First-principles data

AuAlSe₂ (#72), Mg_Al by r2SCAN+rVV10 with HSE06 band edges → transition level above valence band (0/-1) 0.07 eV, transition level below conduction band (0/-1) 1.97 eV
Ba5SnTe6 (C2/m), Te vacancy, site 4i at 0.26 0 0.74 by DD-RSH-CAM (remark: further charges may be stable) → transition level above valence band (+2/+1) 1.80 eV, transition level below conduction band (+2/+1) 0.75 eV, transition level above valence band (+1/0) 2.01 eV, transition level below conduction band (+1/0) 0.54 eV
NaVO₂F₂ (#4), S_F, 2a (0.36, 0.5, 0.24) by hybrid DFT (HSE06) → transition level above valence band (+3/+1) 2.48 eV, transition level below conduction band (+3/+1) 1.38 eV
zincblende cadmium(II) telluride (#216), nearest-neighbor In_Cd–In_Cd pair by DFT (r2SCAN) → transition level above valence band (+2/0) 1.19 eV